First-principles data

[HSE06 + spin-orbit coupling] Y2LaN3 [C2/m, no. 12]: electrical conductivity per relaxation time σ/τ of the undoped material in its most conductive direction at 600 K = 0.00043 ×10¹⁸ per Ω m s, electrical conductivity per relaxation time σ/τ of the undoped material in its most conductive direction at 900 K = 0.027 ×10¹⁸ per Ω m s, undoped electrical conductivity over relaxation time along the second principal axis at 600 K = 0.00043 ×10¹⁸ per Ω m s, undoped electrical conductivity over relaxation time along the second principal axis at 900 K = 0.027 ×10¹⁸ per Ω m s, σ/τ (no doping, third principal direction, T = 600 K) = 0.00042 ×10¹⁸ per Ω m s, σ/τ (no doping, third principal direction, T = 900 K) = 0.026 ×10¹⁸ per Ω m s
[r2SCAN] Pt5Nb4Mg [P4/mmm, no. 123]: average net Bader charge per Mg atom = 1.60 e, average net Bader charge per Nb atom = 1.15 e, average net Bader charge per Pt atom = -1.24 e
[r2SCAN] LaAu2InGa [P4/nmm]: imaginary dielectric function ε2 (interband only) at 3 eV = 11, imaginary dielectric function ε2 (interband only) at 5 eV = 6.5
[r2SCAN] ordered Hf0.8Zr0.2Ru [P4/mmm, no. 123]: (ρλ)_max (worst transport axis) = 25.7 ×10⁻¹⁶ Ω m²
[r2SCAN] Pb2NbO2(SeO3)2Cl [P21]: frequency of the most intense Raman mode = 723 cm⁻¹, integrated intensity of the strongest Raman line as a percentage of the total = 11, absolute Raman efficiency of the dominant peak = 190 ×10⁻⁹ per cm per sr, total Raman scattering efficiency = 1800 ×10⁻⁹ per cm per sr, average electronic dielectric constant = 4.23
[r2SCAN] UNiPb2S5 [Cmc21, no. 36]: plasma frequency ωp = 0.86 eV, root-mean-square Fermi velocity = 1.30 ×10⁵ m/s, bulk resistivity × electron mean free path = 95.9 ×10⁻¹⁶ Ω m², minimum plasma frequency = 0.29 eV, plasma frequency along the direction where it is highest = 1.42 eV, ρλ product along the best axis = 37.3 ×10⁻¹⁶ Ω m²
[HSE06] wurtzite GaN, Be-Cd pair (Be_Ga–Cd_Ga): binding energy for (Be_Ga–Cd_Ga)^{1-} formed from Be_Ga^{1-} + Cd_Ga^{0} (energy cost of separating the pair) = 0.34 eV, binding energy for (Be_Ga–Cd_Ga)^{2-} formed from Be_Ga^{1-} + Cd_Ga^{1-} (energy cost of separating the pair) = -0.37 eV
[HSE06] CaFe2O4-type Ga2CaO4, (100)-oriented surface, Ca-terminated, with O beneath, from the bulk band edges: surface IP = 6.0 eV
[HSE06] BiSb2Te3 [P-3m1, no. 164]: mass per unit volume = 6.81 g/cm3, decomposition energy ΔEd (compound minus competing phases) = 10 meV per atom
[r2SCAN] Ga4Pd5Ba2 [Fmmm, no. 69]: Ba 5d projected DOS at the Fermi level (states/eV per Ba atom) = 0.43, Pd 4d projected DOS at the Fermi level (states/eV per Pd atom) = 0.32, Ga 4s projected DOS at the Fermi level (states/eV per Ga atom) = 0.068, Ga 4p projected DOS at the Fermi level (states/eV per Ga atom) = 0.60
[r2SCAN+rVV10] Nb3BaTe3 [P21/m, no. 11]: dNN(Nb–Nb) = 2.66 angstrom, nearest-neighbour bond length d(Nb–Te) = 2.89 angstrom, nearest-neighbour bond length d(Ba–Te) = 3.53 angstrom
[MACE-MPA-0 (machine-learned potential)] NiCoPt2Ge2 [P-4m2, no. 115]: formation energy = -0.3 eV per atom
[PBEsol] CoMn3Y2Si4 [P-4m2, no. 115]: formation energy = -0.7 eV per atom
[r2SCAN] Al deposited on H-terminated diamond(110): interfacial energy γ = 0.17 J/m²
[HSE06 with spin-orbit coupling] In2Na2SiS6 [Cc, no. 9], structure from r2SCAN relaxation: calculated smallest valence-to-conduction band separation at the same k-point = 3.46 eV; vs expt.: band gap 3.27 eV (monoclinic)
[HSE06] RuCoMg2P2 [Ibam, no. 72]: calculated VBM–CBM gap = 0.0 eV
[r2SCAN with HSE06 band edges] Ca3WO6 [R-3], Sm on Ca's site (remark: further charges may be stable): unpaired electron count excluding 4f shells at charge +1 = 0.00, unpaired electron count excluding 4f shells at charge 0 = 1
[r2SCAN] Dy3Co6Sn5 [Immm]: average net Bader charge per Dy atom = 1.53 e, average net Bader charge per Co atom = -0.37 e, average net Bader charge per Sn atom = -0.47 e
[r2SCAN] rhombohedral perovskite AlLaO3, Hf-vacancy pair (Hf_Al–V_O): energy of the lowest-lying structure found with net charge +3 and pair distance 4.14 Å, referenced to the closest pair = -0.90 eV, energy of the lowest-lying structure found with net charge +3 and pair distance 4.34 Å, referenced to the closest pair = -0.92 eV, energy of the lowest-lying structure found with net charge +3 and pair distance 4.35 Å, referenced to the closest pair = -0.90 eV
[r2SCAN] HgZn2O3 [Fdd2], at 300 K: median mean free path of heat carriers = 6.5 nm, v_median of heat-carrying phonons = 1.6 km/s, median phonon lifetime (heat-carrying modes) = 3.4 ps
[HSE06] Ga4Al3Sb4As3 [R3m]: effective mass of electrons = 0.08 m₀
[r2SCAN+rVV10] Ni2SbTe2 [P63/mmc, no. 194]: energy of exfoliation = 27.4 meV Å⁻², exfoliation energy excluding the vdW contribution = 7.9 meV Å⁻²
[HSE06] PuMnCsS3 [Cmcm, no. 63]: calculated VBM–CBM gap = 1.7 eV
[r2SCAN] W4Cr [R-3m]: mass per unit volume = 17.31 g/cm3, decomposition energy ΔEd (compound minus competing phases) = 113 meV per atom, cohesive energy = 6.96 eV per atom, electronic DOS g(EF) = 0.45 per eV per atom
[HSE06 + spin-orbit coupling] K2SiAs2 [Ibam, no. 72]: σa/τ (undoped, 900 K) = 0.00012 ×10¹⁸ per Ω m s, relaxation-time-normalized electrical conductivity of the undoped crystal parallel to the b axis at 900 K = 8.1e-05 ×10¹⁸ per Ω m s, intrinsic σ/τ along c at 900 K = 0.00048 ×10¹⁸ per Ω m s
[r2SCAN+rVV10] TmNd2Rb3Te6 [C2/m, no. 12]: nearest-neighbour bond length d(Tm–Te) = 3.07 angstrom, nearest-neighbour bond length d(Nd–Te) = 3.18 angstrom, nearest-neighbour bond length d(Rb–Te) = 3.59 angstrom
[r2SCAN+rVV10] CuTe2Se2 [C2/c, no. 15]: bare conduction-electron plasma energy Ep = 3.31 eV, minimum Drude plasma frequency over polarization directions = 2.00 eV, energy of the lowest-lying plasmon = 18.24 eV, total solar absorptance of an opaque surface = 50 %, spectral extent of optical hyperbolicity = 0.00 eV
[r2SCAN+U] V2MnBaK2O8 [P-3m1, no. 164] (remark: has imaginary modes): most negative vibrational frequency of the lattice = -36 cm⁻¹, maximum phonon wavenumber = 961 cm⁻¹, highest longitudinal-optic mode frequency at the Brillouin zone centre = 955 cm⁻¹
[G₀W₀@HSE06] 1T-ZrS2 [P-3m1], on the r2SCAN+rVV10 structure: calculated smallest valence-to-conduction band separation at the same k-point = 2.80 eV
[r2SCAN] MnCa2As2 [Ibam, no. 72]: highest spin moment in any atom-centred sphere = 3.88 Bohr magnetons
[N12] Ba2Ag2S2Se [C2/m], -1.5% biaxial strain in the (001) plane: strain energy per atom = 3.726 meV per atom, mean biaxial stress (tension positive) = -1.356 GPa
[r2SCAN] Ba3Pb2(BO3)3Br [C2221]: band gap pressure coefficient = -45.5 meV/GPa, calculated dE_g/d ln V = 2.38 eV, calculated derivative of the smallest direct gap with respect to ln V = 3.04 eV, incompressibility K = 52.2 GPa